Calculated properties

When rock-salt SrPo is calculated with AMSET without the carriers' screening of phonons (r²SCAN's bands fitted to HSE06's, with spin-orbit coupling), the polar optical phonon (POP) fraction of intrinsic electron scattering at 900 K is 97 %, the ratio of the maximum n-type power factor along the best axis to the worst-axis power factor at the same carrier concentration (AMSET, 900 K) is 1.0, the (S²σ)_max along the best-performing axis (n-type, T = 900 K, AMSET) is 16.1 μW/(cm K²), the n-type electrical conductivity from AMSET at a carrier density of 10¹⁹ cm⁻³ and T = 900 K is 22 S/cm and the electron mobility at n = 10¹⁹ cm⁻³ and 900 K (AMSET) is 14 cm²/(V s).